First-principles data

We ran r2SCAN+U on triclinic TiGaF6 (P-1) and found that its conduction-band density-of-states effective mass is 5.8 m₀, its effective density of states in the conduction band at room temperature is 3.5e+20 cm^-3, its separation between the lowest conduction band and the next one of the same spin is 0.05 eV, its energy of the opposite-spin conduction band minimum above the CBM is 0.62 eV, its m_h is 27 m₀ and its valence-band density-of-states effective mass is 18 m₀.
When orthorhombic WTlSbO6 (Ima2) is calculated with r²SCAN, the conduction-band density-of-states effective mass is 2.2 m₀, the effective density of states in the conduction band at room temperature is 8.3e+19 cm^-3, the energy offset of the second conduction band from the first is 0.44 eV, the m_h is 3.1 m₀, the valence-band density-of-states effective mass is 5.2 m₀ and the effective valence band density of states (300 K) is 3e+20 cm^-3.
When monoclinic UBiBa2S6 (C2/m) is calculated with r2SCAN+rVV10, the conduction-band density-of-states effective mass is 4.1 m₀, the effective density of states in the conduction band at room temperature is 2.1e+20 cm^-3, the separation between the lowest conduction band and the next one of the same spin is 0.04 eV, the valence-band density-of-states effective mass is 26 m₀, the effective valence band density of states (300 K) is 3.3e+21 cm^-3 and the valence-band separation E_v1 − E_v2 within the VBM spin channel is 0.31 eV.
We ran r²SCAN on triclinic IrRhSr2O8 (P-1) and found that its conduction-band density-of-states effective mass is 8.1 m₀, its effective density of states in the conduction band at room temperature is 5.7e+20 cm^-3, its separation between the lowest conduction band and the next one of the same spin is 0.01 eV, its m_h is 1.8 m₀, its valence-band density-of-states effective mass is 3.3 m₀ and its effective valence band density of states (300 K) is 1.5e+20 cm^-3.
We ran r²SCAN on cubic GaF3 (Pm-3m) and found that its conduction-band density-of-states effective mass is 0.42 m₀, its effective density of states in the conduction band at room temperature is 6.9e+18 cm^-3, its m_h is 3.3 m₀, its valence-band density-of-states effective mass is 15 m₀, its effective valence band density of states (300 K) is 1.5e+21 cm^-3 and its energy separation between the two highest valence bands is 0.00 eV.
We ran r2SCAN+U on orthorhombic CrBaF5 (P212121) and found that its conduction-band density-of-states effective mass is 24 m₀, its effective density of states in the conduction band at room temperature is 3e+21 cm^-3, its separation between the lowest conduction band and the next one of the same spin is 0.00 eV, its m_h is 40 m₀, its valence-band density-of-states effective mass is 29 m₀ and its effective valence band density of states (300 K) is 3.8e+21 cm^-3.
When hexagonal PuCeCl6 (P-6) is calculated with r2SCAN+U, the conduction-band density-of-states effective mass is 8.9 m₀, the effective density of states in the conduction band at room temperature is 6.6e+20 cm^-3, the separation between the lowest conduction band and the next one of the same spin is 0.08 eV, the energy of the opposite-spin conduction band minimum above the CBM is 1.63 eV, the m_h is 41 m₀ and the valence-band density-of-states effective mass is 13 m₀.
We ran r2SCAN+U+rVV10 on InPuVCl6 (P-31c) and found that its conduction-band density-of-states effective mass is 21 m₀, its effective density of states in the conduction band at room temperature is 2.4e+21 cm^-3, its separation between the lowest conduction band and the next one of the same spin is 0.00 eV, its valence-band density-of-states effective mass is 21 m₀, its effective valence band density of states (300 K) is 2.4e+21 cm^-3 and its valence-band separation E_v1 − E_v2 within the VBM spin channel is 0.00 eV.
We ran r²SCAN on tetragonal Sn2TiO6 (P42/mnm) and found that its conduction-band density-of-states effective mass is 1.2 m₀, its effective density of states in the conduction band at room temperature is 3.2e+19 cm^-3, its energy offset of the second conduction band from the first is 0.86 eV, its m_h is 1.6 m₀, its valence-band density-of-states effective mass is 1.6 m₀ and its effective valence band density of states (300 K) is 5.1e+19 cm^-3.
We ran r²SCAN on monoclinic AgInS2O8 (C2/m) and found that its conduction-band density-of-states effective mass is 0.50 m₀, its effective density of states in the conduction band at room temperature is 8.8e+18 cm^-3, its energy offset of the second conduction band from the first is 2.59 eV, its m_h is 6.6 m₀, its valence-band density-of-states effective mass is 15 m₀ and its effective valence band density of states (300 K) is 1.4e+21 cm^-3.
When monoclinic OsCa2IO6 (C2/m) is calculated with r²SCAN, the conduction-band density-of-states effective mass is 1.9 m₀, the effective density of states in the conduction band at room temperature is 6.3e+19 cm^-3, the separation between the lowest conduction band and the next one of the same spin is 0.46 eV, the m_h is 2.2 m₀, the valence-band density-of-states effective mass is 5.3 m₀ and the effective valence band density of states (300 K) is 3.1e+20 cm^-3.
We ran r2SCAN+rVV10 on TeS2 (R-3m) and found that its conduction-band density-of-states effective mass is 0.22 m₀, its effective density of states in the conduction band at room temperature is 2.6e+18 cm^-3, its energy offset of the second conduction band from the first is 0.97 eV, its m_h is 0.65 m₀, its valence-band density-of-states effective mass is 4.1 m₀ and its effective valence band density of states (300 K) is 2.1e+20 cm^-3.
We ran r²SCAN on monoclinic MoMg3N4 (C2/m) and found that its conduction-band density-of-states effective mass is 1.8 m₀, its effective density of states in the conduction band at room temperature is 6e+19 cm^-3, its energy offset of the second conduction band from the first is 0.67 eV, its m_h is 0.98 m₀, its valence-band density-of-states effective mass is 1.1 m₀ and its effective valence band density of states (300 K) is 2.8e+19 cm^-3.
When POBr3 (Pnma) is calculated with r2SCAN+rVV10, the conduction-band density-of-states effective mass is 1.9 m₀, the effective density of states in the conduction band at room temperature is 6.4e+19 cm^-3, the energy offset of the second conduction band from the first is 0.00 eV, the m_h is 2.3 m₀, the valence-band density-of-states effective mass is 4.3 m₀ and the effective valence band density of states (300 K) is 2.2e+20 cm^-3.
When tetragonal NbMg30CaO32 (P4/mmm) is calculated with r²SCAN, the conduction-band density-of-states effective mass is 0.37 m₀, the effective density of states in the conduction band at room temperature is 5.6e+18 cm^-3, the separation between the lowest conduction band and the next one of the same spin is 0.60 eV, the valence-band density-of-states effective mass is 21 m₀, the effective valence band density of states (300 K) is 2.4e+21 cm^-3 and the valence-band separation E_v1 − E_v2 within the VBM spin channel is 0.00 eV.
When monoclinic In2SrSi2O8 (P21/c) is calculated with r²SCAN, the conduction-band density-of-states effective mass is 0.47 m₀, the effective density of states in the conduction band at room temperature is 8.2e+18 cm^-3, the energy offset of the second conduction band from the first is 1.43 eV, the m_h is 5.9 m₀, the valence-band density-of-states effective mass is 12 m₀ and the effective valence band density of states (300 K) is 1.1e+21 cm^-3.
We ran r²SCAN on cubic RuYbRa2O6 (Fm-3m) and found that its conduction-band density-of-states effective mass is 12 m₀, its effective density of states in the conduction band at room temperature is 1.1e+21 cm^-3, its separation between the lowest conduction band and the next one of the same spin is 0.47 eV, its m_h is 4.5 m₀, its valence-band density-of-states effective mass is 5.5 m₀ and its effective valence band density of states (300 K) is 3.3e+20 cm^-3.
We ran r2SCAN+rVV10 on CsKTiSe3 (C2/m) and found that its conduction-band density-of-states effective mass is 6.2 m₀, its effective density of states in the conduction band at room temperature is 3.9e+20 cm^-3, its energy offset of the second conduction band from the first is 0.73 eV, its m_h is 3.7 m₀, its valence-band density-of-states effective mass is 5.8 m₀ and its effective valence band density of states (300 K) is 3.5e+20 cm^-3.
When orthorhombic MgCa2Sb2 (Cmc21) is calculated with r2SCAN+rVV10, the conduction-band density-of-states effective mass is 0.46 m₀, the effective density of states in the conduction band at room temperature is 7.8e+18 cm^-3, the energy offset of the second conduction band from the first is 1.25 eV, the m_h is 0.40 m₀, the valence-band density-of-states effective mass is 0.54 m₀ and the effective valence band density of states (300 K) is 9.8e+18 cm^-3.
When NaNdCu2F8 (I422) is calculated with r²SCAN, the conduction-band density-of-states effective mass is 31 m₀, the effective density of states in the conduction band at room temperature is 4.3e+21 cm^-3, the separation between the lowest conduction band and the next one of the same spin is 0.00 eV, the m_h is 40 m₀, the valence-band density-of-states effective mass is 17 m₀ and the effective valence band density of states (300 K) is 1.8e+21 cm^-3.
We ran r2SCAN+rVV10 on orthorhombic RuRbCl6 (Cccm) and found that its conduction-band density-of-states effective mass is 5.3 m₀, its effective density of states in the conduction band at room temperature is 3e+20 cm^-3, its separation between the lowest conduction band and the next one of the same spin is 0.00 eV, its m_h is 3.2 m₀, its valence-band density-of-states effective mass is 7.2 m₀ and its effective valence band density of states (300 K) is 4.8e+20 cm^-3.
When rhombohedral PdCo2CsCl8 (R-3) is calculated with r2SCAN+U+rVV10, the conduction-band density-of-states effective mass is 4.7 m₀, the effective density of states in the conduction band at room temperature is 2.6e+20 cm^-3, the separation between the lowest conduction band and the next one of the same spin is 2.21 eV, the energy of the opposite-spin conduction band minimum above the CBM is 0.34 eV, the m_h is 2.9 m₀ and the valence-band density-of-states effective mass is 1.8 m₀.
We ran r2SCAN+rVV10 on orthorhombic C4H12Cl4N2Pt (Cmce) and found that its conduction-band density-of-states effective mass is 2.6 m₀, its effective density of states in the conduction band at room temperature is 1.1e+20 cm^-3, its energy offset of the second conduction band from the first is 0.73 eV, its m_h is 11 m₀, its valence-band density-of-states effective mass is 14 m₀ and its effective valence band density of states (300 K) is 1.3e+21 cm^-3.
We ran r2SCAN+U on GeV3O9 (Cc) and found that its conduction-band density-of-states effective mass is 1.1 m₀, its effective density of states in the conduction band at room temperature is 3e+19 cm^-3, its separation between the lowest conduction band and the next one of the same spin is 0.21 eV, its energy of the opposite-spin conduction band minimum above the CBM is 0.28 eV, its m_h is 4.3 m₀ and its valence-band density-of-states effective mass is 4.6 m₀.